FeGa2Si (space group P6_3/mmc), in the FeAl2Si lattice by PBEsol → near-Fermi-level density of states (DOS, window half-width ≈ 0.2 eV) 0.383 states/eV per atom
Ca2ZrFeO6 (space group Fm-3m), in the Ba2ZrFeO6 lattice by r²SCAN → near-Fermi-level density of states (DOS, window half-width ≈ 0.2 eV) 0.157 states/eV per atom, spin polarisation near the Fermi level 100 %, highest spin magnetic moment among all atomic sites 3.509 μB
Ti4CoAl3 (space group Cm), +1% biaxial strain parallel to (001), zero out-of-plane strain by HSE06 → near-Fermi-level density of states (DOS, window half-width ≈ 0.2 eV) 0.520 states/eV per atom, strain energy 2.830 meV per atom, mean biaxial stress (tension positive) 2.883 GPa
CuIr3 (space group Cmmm) by r²SCAN → near-Fermi-level density of states (DOS, window half-width ≈ 0.2 eV) 1.496 states/eV per atom, avg. Fermi velocity vF 3.252 10⁵ m/s, direction-averaged Drude plasma frequency 7.147 eV, product of resistivity and electron mean free path, averaged over directions 4.949 10⁻¹⁶ Ω m²